First-principles data

According to r²SCAN, In3Au4Sb in Pmm2, #25 has a zz component of the Sb electric-field-gradient tensor in its principal axis system of -5.27 ×10²¹ V/m², a ηQ(Sb) of 0.69, an absolute value of the nuclear quadrupole coupling constant of antimony of 69.2 MHz and a highest-frequency Sb NQR line of 19.3 MHz.
At the r²SCAN level, CoVTi in Cmcm, #63 shows a zz component of the Ti electric-field-gradient tensor in its principal axis system of -0.94 ×10²¹ V/m², a ηQ(Ti) of 0.15, an absolute value of the nuclear quadrupole coupling constant of titanium of 5.60 MHz, a highest-frequency Ti NQR line of 1.20 MHz, a zz component of the V electric-field-gradient tensor in its principal axis system of -1.69 ×10²¹ V/m² and a ηQ(V) of 0.66.
According to r²SCAN, ScPd4Zn5 in P4/mmm has a zz component of the Sc electric-field-gradient tensor in its principal axis system of -0.80 ×10²¹ V/m², a ηQ(Sc) of 0.00, an absolute value of the nuclear quadrupole coupling constant of scandium of 4.28 MHz and a highest-frequency Sc NQR line of 0.917 MHz.
According to r²SCAN, GaAg2Mg in P4/mmm, #123 has a zz component of the Mg electric-field-gradient tensor in its principal axis system of 0.30 ×10²¹ V/m², a ηQ(Mg) of 0.00, an absolute value of the nuclear quadrupole coupling constant of magnesium of 1.46 MHz, a highest-frequency Mg NQR line of 0.437 MHz, a zz component of the Ag electric-field-gradient tensor in its principal axis system of -2.84 ×10²¹ V/m² and a ηQ(Ag) of 0.00.
At the r2SCAN+rVV10 level, Tl5I5Br in C2/m shows a zz component of the Br electric-field-gradient tensor in its principal axis system of -1.41 ×10²¹ V/m², a ηQ(Br) of 0.80, an absolute value of the nuclear quadrupole coupling constant of bromine of 10.5 MHz and a highest-frequency Br NQR line of 5.80 MHz.
According to r²SCAN, RhNb4C2 in Cmcm, #63 has a zz component of the Rh electric-field-gradient tensor in its principal axis system of -10.1 ×10²¹ V/m², a ηQ(Rh) of 0.91, a zz component of the C electric-field-gradient tensor in its principal axis system of -0.23 ×10²¹ V/m² and a ηQ(C) of 0.44.
According to r2SCAN+U+rVV10, VFe2Br8 in C2/m, #12 has a zz component of the Fe electric-field-gradient tensor in its principal axis system of -2.22 ×10²¹ V/m², a ηQ(Fe) of 0.09, a zz component of the V electric-field-gradient tensor in its principal axis system of 1.38 ×10²¹ V/m², a ηQ(V) of 0.08, an absolute value of the nuclear quadrupole coupling constant of vanadium of 1.73 MHz and a highest-frequency V NQR line of 0.371 MHz.
At the r²SCAN level, CrLaSi in Pnma, #62 shows a zz component of the La electric-field-gradient tensor in its principal axis system of 9.40 ×10²¹ V/m², a ηQ(La) of 0.31, an absolute value of the nuclear quadrupole coupling constant of lanthanum of 46.8 MHz, a highest-frequency La NQR line of 9.94 MHz, a zz component of the Cr electric-field-gradient tensor in its principal axis system of 0.90 ×10²¹ V/m² and a ηQ(Cr) of 0.82.
According to r²SCAN, RbRhSe2O8 in R-3, #148 has a zz component of the Rb electric-field-gradient tensor in its principal axis system of 4.92 ×10²¹ V/m², a ηQ(Rb) of 0.00, an absolute value of the nuclear quadrupole coupling constant of rubidium of 15.9 MHz, a highest-frequency Rb NQR line of 7.93 MHz, a zz component of the Rh electric-field-gradient tensor in its principal axis system of -3.16 ×10²¹ V/m² and a ηQ(Rh) of 0.00.
At the r²SCAN level, Al2GaY in Cmcm, #63 shows a zz component of the Y electric-field-gradient tensor in its principal axis system of 0.63 ×10²¹ V/m², a ηQ(Y) of 0.55, a zz component of the Ga electric-field-gradient tensor in its principal axis system of 7.28 ×10²¹ V/m², a ηQ(Ga) of 0.29, an absolute value of the nuclear quadrupole coupling constant of gallium of 30.1 MHz and a highest-frequency Ga NQR line of 15.3 MHz.
At the r2SCAN+rVV10 level, C18H14ClNO3 in P21, #4 shows a zz component of the N electric-field-gradient tensor in its principal axis system of -7.49 ×10²¹ V/m², a ηQ(N) of 0.11, an absolute value of the nuclear quadrupole coupling constant of nitrogen of 3.70 MHz, a highest-frequency N NQR line of 2.88 MHz, a zz component of the Cl electric-field-gradient tensor in its principal axis system of 35.4 ×10²¹ V/m² and a ηQ(Cl) of 0.15.
At the r²SCAN level, EuSi(PO4)2 in C2/m shows a zz component of the Eu electric-field-gradient tensor in its principal axis system of -14.5 ×10²¹ V/m², a ηQ(Eu) of 0.16, an absolute value of the nuclear quadrupole coupling constant of europium of 318 MHz, a highest-frequency Eu NQR line of 94.8 MHz, a zz component of the Si electric-field-gradient tensor in its principal axis system of -1.76 ×10²¹ V/m² and a ηQ(Si) of 0.29.
According to r²SCAN, AlLaBaO4 in P212121, #19 has a zz component of the Ba electric-field-gradient tensor in its principal axis system of -9.94 ×10²¹ V/m², a ηQ(Ba) of 0.71, an absolute value of the nuclear quadrupole coupling constant of barium of 56.7 MHz, a highest-frequency Ba NQR line of 30.6 MHz, a zz component of the La electric-field-gradient tensor in its principal axis system of 11.3 ×10²¹ V/m² and a ηQ(La) of 0.44.
According to r²SCAN, NiGeS in Pca21 has a zz component of the Ni electric-field-gradient tensor in its principal axis system of -1.93 ×10²¹ V/m², a ηQ(Ni) of 0.21, an absolute value of the nuclear quadrupole coupling constant of nickel of 7.55 MHz, a highest-frequency Ni NQR line of 3.80 MHz, a zz component of the Ge electric-field-gradient tensor in its principal axis system of 8.74 ×10²¹ V/m² and a ηQ(Ge) of 0.07.
At the r²SCAN level, Ba2CmO4 in Pbam, #55 shows a zz component of the Ba electric-field-gradient tensor in its principal axis system of -12.6 ×10²¹ V/m², a ηQ(Ba) of 0.65, an absolute value of the nuclear quadrupole coupling constant of barium of 72.0 MHz and a highest-frequency Ba NQR line of 38.4 MHz.
According to r²SCAN, Mn6C2N in P-31m, #162 has a zz component of the Mn electric-field-gradient tensor in its principal axis system of -1.20 ×10²¹ V/m², a ηQ(Mn) of 0.62, an absolute value of the nuclear quadrupole coupling constant of manganese of 9.61 MHz, a highest-frequency Mn NQR line of 2.71 MHz, a zz component of the C electric-field-gradient tensor in its principal axis system of 0.13 ×10²¹ V/m² and a ηQ(C) of 0.00.